Computed values

* InAl2As3 in P3m1: PBEsol+D3 unit cell volume 147.4 Å³, number of atoms in the cell 6
* tantalum boride (Ta3B8) in C2/m: DFT-r2SCAN volume of the unit cell 210.3 Å³, number of atoms in the cell 22
* PtSn4 in Ccce: PET-MAD-S 1.6 (machine-learned potential) cell volume (20 atoms) 480.5 Å³
* ZnCr3(SO4)6 in R3: r2SCAN+U unit-cell volume (hexagonal axes, Z = 3) 1273 Å³, volume per atom 12.48 Å³
* SnSi3C2Ge2 in Amm2: PET-OMAD-S (machine-learned potential) unit cell volume 261.9 Å³, number of formula units Z 2
* Mn-Fe-Co compound Mn3Fe2Co2 in R3m: DFT-PBEsol cell volume V (hexagonal axes) 210.9 Å³, number of formula units Z 3, volume per atom 10.04 Å³
* barium platinum oxide (Ba3PtO4) in I4/mmm: PET-MAD-S 1.6 (machine-learned potential) unit cell volume 290.3 Å³, number of formula units Z 2
* Co8Ir15Zn9 in P-6m2: DFT-r2SCAN volume of the conventional unit cell 425.6 Å³, number of formula units Z 1
* cesium silver chromium chloride (Cs2AgCrCl6) in P-3m1: r2SCAN+rVV10 volume of the unit cell 276.4 Å³, number of formula units Z 1
* lutetium indium selenide (Lu2InSe) in R-3m: DFT-PBEsol unit cell volume (hexagonal axes, Z = 3) 285.6 Å³
* monazite-type LaAsO4 in P21/c: DFT-r2SCAN unit-cell volume (24 atoms) 333.6 Å³, volume per atom 13.90 Å³
* cadmium titanium tin oxide (Cd2TiSnO6) in R3: PET-OMAD-S (machine-learned potential) unit cell volume (hexagonal axes) 371.9 Å³, number of atoms in the cell 30